Simulation summary

TPSS gives CsNaO in P4/nmm, No. 129 a volume of the conventional unit cell of 144.1 Å³ and a number of atoms in the cell of 6. vdW-DF-cx gives zincblende SiGe a volume of the conventional unit cell (8 atoms) of 175.6 Å³. HSE06 predicts that CoPdHf3Si4 in Cm, No. 8 has a volume of the conventional unit cell of 279.7 Å³ and a number of formula units Z of 2. r²SCAN predicts that Ba3Zr2PbO9 in P-3m1, No. 164 has a volume of the conventional unit cell of 227.3 Å³, a number of formula units Z of 1 and a volume per atom of 15.15 Å³. r²SCAN gives AlSi5As8 in P-42m a volume of the conventional unit cell of 306.9 Å³ and a number of formula units Z of 1. r²SCAN predicts that BaPd3Au9 in C2/m, No. 12 has a volume of the conventional unit cell of 494.3 Å³ and a number of formula units Z of 2. r²SCAN gives Cs5Nb2Sn10 in Amm2 a volume of the conventional unit cell of 1319 Å³ and a number of formula units Z of 2. r2SCAN+SOC gives Mo3W in Pm-3n, No. 223 a volume of the conventional unit cell of 127.6 Å³, a number of formula units Z of 2 and a volume per atom of 15.96 Å³. r²SCAN predicts that ScMnNi3Cu3 in R3, No. 146 has a volume of the conventional unit cell (hexagonal axes, Z = 3) of 306.8 Å³ and a volume per atom of 12.78 Å³. PBEsol predicts that NbRh3Cd2 in P4/mmm has a volume of the conventional unit cell of 95.48 Å³ and a number of atoms in the cell of 6. r2SCAN+D3(BJ)-ATM predicts that Lu2AgP2O in C2/m, No. 12 has a volume of the conventional unit cell of 419.8 Å³ and a number of atoms in the cell of 24. HSE06 gives Sn4Ge in I4/m, No. 87 a volume of the conventional unit cell (10 atoms) of 250.1 Å³.